First-principles data

BiNiIO6 [P-31c] (at 600 K) was studied in r2SCAN, where its median mean free path of heat carriers equals 9.9 nm, its median speed of heat-carrying phonons equals 2.2 km/s and its median heat-carrier lifetime equals 4.4 ps.
Ag2 K2 S4 Ti1 [C222, no. 21] was studied in r²SCAN+rVV10, where its computed E_gap equals 1.8 eV.
Within PBEsol, the (010) surface of Fe2Ir [Cmcm] (13.2 Å film) (remark: not the ground state; doubtful) is found to have an E_surf of 2.7 J/m².
Ir3 Rh2 [I4/mmm, no. 139] was studied in r2SCAN, where its mean net atomic charge of Rh from Bader analysis equals 0.10 e and its mean net atomic charge of Ir from Bader analysis equals -0.07 e.
Within r2SCAN, Hf1 Ti1 W14 [Cmmm, no. 65] is found to have a C_abs/V of a small sphere in water (400–700 nm) of 12 μm²/μm³ and a C_abs/V of a small sphere in water (700–1350 nm) of 4.1 μm²/μm³.
A Ge-site vacancy (V_Ge) in Cd1 Cu2 Ge1 S3 Te1 [Cm, no. 8] (in the growth that favours it most) was studied in r²SCAN with HSE06 band edges, where its formation energy in the +2 charge state with the Fermi level at the valence band maximum equals 1.85 eV, its formation energy in the +1 charge state with the Fermi level at the valence band maximum equals 2.40 eV, its formation energy in the -1 charge state with the Fermi level at the valence band maximum equals 3.95 eV and its formation energy in the -2 charge state with the Fermi level at the valence band maximum equals 4.50 eV.
Within r2SCAN, YPdAl [Pnma] is found to have a Tc assuming an effective Coulomb repulsion μ* of 0.10 of 0.35 K and a Tc assuming an effective Coulomb repulsion μ* of 0.16 of 0.00 K.
C incorporated on the O sublattice (C_O) in zircon-type scandium phosphate was studied in HSE06 (remark: further charges may be stable), where its trap level Et − Ev (+4/+2) equals 1.91 eV, its trap depth Ec − Et (+4/+2) equals 4.79 eV, its trap level Et − Ev (+2/+1) equals 2.22 eV, its trap depth Ec − Et (+2/+1) equals 4.48 eV, its trap level Et − Ev (+1/0) equals 2.75 eV and its trap depth Ec − Et (+1/0) equals 3.95 eV.
maricite sodium iron phosphate was studied in r²SCAN+U, where its net spin moment equals 0.0 Bohr magnetons per atom.
Within r²SCAN+rVV10, Br6 Na2 Te1 [R-3, no. 148] (at 300 K) is found to have a lattice component of thermal conductivity (κl) of 0.69 W/m·K, a monoisotopic lattice thermal conductivity of 0.69 W/m·K, a lattice thermal conductivity including grain-boundary scattering (100 nm grains) of 0.61 W/m·K, a lattice contribution to the thermal diffusivity of 0.52 mm²/s, an isochoric heat capacity Cv of 1.32 MJ/(m³ K) and a heat-capacity-weighted anharmonic phonon linewidth as a percentage of frequency of 5.3.
Within r²SCAN + spin-orbit coupling, electron transport in Cd1 Na2 S4 Sn1 [I-4, no. 82] is found to have a thermopower S with 1e+18 carriers/cm³ at 900 K of -500 uV/K, a thermopower S with 1e+19 carriers/cm³ at 900 K of -304 uV/K and a thermopower S with 1e+20 carriers/cm³ at 900 K of -131 uV/K.
Ag6 Bi1 Sn1 [P-6m2, no. 187] was studied in r2SCAN, where its free-carrier plasma energy without interband screening equals 5.43 eV, its smallest principal value of unscreened ħω_p equals 5.38 eV, its lowest plasmon frequency equals 10.52 eV, its LSPR quality factor −ε′/ε″ (λ = 633 nm) equals 0.71, its solar absorptance of an opaque sample equals 28 % and its VLT (10 nm film) equals 24 %.
Pt6 Ru1 Zn1 [P4/mmm, no. 123] was studied in r2SCAN, where its Ru-projected spin moment magnitude from a calculation with spin-orbit coupling equals 1.75 μ_B, its Pt-projected spin moment magnitude from a calculation with spin-orbit coupling equals 0.24 μ_B and its total spin mag. moment incl. SO coupling equals 3.11 μB per formula unit.
Within r2SCAN, Fe1 Mn4 V5 [P4/mmm, no. 123] is found to have an imaginary part of the dielectric constant due to interband transitions at 3 eV of 23 and an imaginary part of the dielectric constant due to interband transitions at 5 eV of 9.4.
C39 Ti24 W32 [R-3m, no. 166] was studied in r2SCAN, where its ΔEf equals -0.6 eV per atom.
BaHf2F11 [Ibam] was studied in HSE06, where its largest unsigned sphere-projected magnetic moment among fluorine sites equals 0.16 μ_B.